{"compound": "CdI2-type MgBr2", "method": "r2SCAN+D3(BJ)", "volume of the unit cell [Å³]": 78.94, "number of atoms in the cell": 3}
{"compound": "Au1 La2 Sc1", "space_group": "P4mm", "method": "PET-OMat-S (machine-learned potential)", "volume of the unit cell [Å³]": 113.3, "number of atoms in the cell": 4, "volume per atom [Å³]": 28.33}
{"compound": "La3ThSi8", "space_group": "P6/mmm", "method": "r2SCAN meta-GGA", "volume of the unit cell (Z = 1) [Å³]": 256.1}
{"compound": "B3 In3 N4 P2", "space_group": "P3m1", "method": "rev-vdW-DF2", "volume of the unit cell (12 atoms) [Å³]": 154.9, "volume per atom [Å³]": 12.90}
{"compound": "Ge7 Si1", "space_group": "Pmn21", "method": "r2SCAN meta-GGA", "volume of the unit cell [Å³]": 358.5, "number of formula units Z": 2}
{"compound": "GdNi2Al5", "space_group": "Immm", "method": "DFT (PBEsol)", "volume of the unit cell [Å³]": 257.9, "number of formula units Z": 2}
{"compound": "Se1 Te1", "space_group": "F-43m", "method": "SevenNet-0 (machine-learned potential)", "volume of the unit cell (Z = 4) [Å³]": 302.9}
{"compound": "Ca1 Cd2 O3", "space_group": "P-3m1", "method": "LAK", "volume of the unit cell (Z = 1) [Å³]": 82.97}
{"compound": "RbSeBr3", "space_group": "P1", "method": "r2SCAN+rVV10", "volume of the unit cell (10 atoms) [Å³]": 334.7}
{"compound": "VSbF8", "space_group": "P1", "method": "r2SCAN+rVV10", "volume of the unit cell [Å³]": 276.0, "number of formula units Z": 2}
{"compound": "Gd4 N2 O3", "space_group": "Cm", "method": "DFT (PBE)", "volume of the unit cell [Å³]": 298.1, "number of atoms in the cell": 18, "volume per atom [Å³]": 16.56}
{"compound": "O5 Ta2", "space_group": "I-4m2", "method": "r2SCAN meta-GGA", "volume of the unit cell (28 atoms) [Å³]": 388.9}